Calculated properties

According to Boltzmann equation in r2SCAN, Sr2AgCd2V3O12 (I41/acd) (temperature: 300) has an average lattice thermal conductivity at 300 K from the Boltzmann transport equation with r2SCAN of 1.14 W m-1 K-1, a minimum over directions of the lattice thermal conductivity κl at 300 K from r2SCAN Boltzmann transport of 1.09 W m-1 K-1, a κL anisotropy (max/min) at 300 K from the r²SCAN phonon BTE of 1.13, a mean relative phonon linewidth at 300 K (r2SCAN) of 4.7 % and a r2SCAN coherence fraction κC/(κP + κC) at 300 K of 55 %.
According to Boltzmann equation in r2SCAN+rVV10, triclinic Rb9In4As7 (P-1) (temperature: 300) has an average lattice thermal conductivity at 300 K from the Boltzmann transport equation with r2SCAN of 0.37 W m-1 K-1, a minimum over directions of the lattice thermal conductivity κl at 300 K from r2SCAN Boltzmann transport of 0.32 W m-1 K-1, a κL anisotropy (max/min) at 300 K from the r²SCAN phonon BTE of 1.25 and a mean fractional phonon linewidth ⟨Γ/ω⟩ at T = 300 K from vdW-corrected r²SCAN of 4.6 %.